{"formula": "amorphous WO (atomic ratio W:O = 25:75)", "case": "substitutional tantalum on the tungsten site, site-averaged", "xc": "DFT-HSE06", "remark": "this method missed its lab check; a learned potential made the glass; only 2 of 6 sites gave a value", "-1 → 0 charge transition level above the valence band top, atoms fixed in the relaxed structure of charge state -1 [eV]": -0.05, "E_CBM − ε_vert(-1→0) [eV]": 3.77}